First-principles data

Calculations on SnGaZnAs$_{3}$ (Imm2) with LDA yield a volume of the unit cell of 290.1 Å³ and a number of formula units Z of 2. With PBE+D3(BJ), we obtain for WHfS3Te (P-6m2) a volume of the unit cell of 244.0 Å³ and a number of formula units Z of 2. Calculations on Bi2CuUS6 (R3) with r2SCAN+rVV10 yield a volume of the unit cell (hexagonal axes) of 745.5 Å³ and a number of atoms in the cell of 30. With r2SCAN, we obtain for GaCuSSe (Pmm2) a volume of the unit cell (4 atoms) of 80.52 Å³.